AlInN2 [P1, No. 1] was studied in r2SCAN+rVV10, where its net magnetic moment equals 0.00 μB per atom. Within DFT-r2SCAN, NiIr7 [Fm-3m, No. 225] (-1.5% uniaxial strain parallel to [110]) is found to have a net magnetic moment of 0.32 μB per atom. SmPd2Ga [Pnma] was studied in DFT-r2SCAN (remark: 4f moments left out), where its net magnetic moment equals 0.00 μB per atom. Within r2SCAN+rVV10, AlHg2AgSe4 [I-42m, No. 121] is found to have a net magnetic moment of 0.00 μB per atom. VCl3 [C2/m, No. 12] was studied in rVV10, where its net magnetic moment equals 0.50 μB per atom. Within HISS, MnSr2O3Cl(100) [P4/nmm, No. 129] (7.7 Å thick film) is found to have a net magnetic moment of 0.57 μB per atom. Within DFT-PBEsol, ScPo [P6_3/mmc, No. 194] is found to have a net magnetic moment of 0.00 μB per atom. Within DFT-r2SCAN, ErAl2Ge2 [P-3m1] (remark: 4f moments left out) is found to have a net magnetic moment of 0.00 μB per atom. Ni4MgCa [F-43m, No. 216] was studied in DFT-r2SCAN, where its net magnetic moment equals 0.23 μB per atom. Within MS-PBEl, Rh9Ta2Pu [P-3m1, No. 164] is found to have a net magnetic moment of 0.27 μB per atom. Within DFT-r2SCAN, V5Ir2Pt4 [Pbam] is found to have a net magnetic moment of 0.00 μB per atom. Within DFT-r2SCAN, Al8Ir2Mo [Immm, No. 71] is found to have a net magnetic moment of 0.05 μB per atom.